Calculated properties

phonons alone in PBEsol, at 300 K, with spin-orbit coupling run on orthorhombic Mg3Ir2P2 [Cmcm] finished: phonon contribution to the electrical resistivity at 300 K, including spin-orbit effects = 107.02 μΩ·cm, electron mean free path at 300 K including spin-orbit coupling = 4.7 nm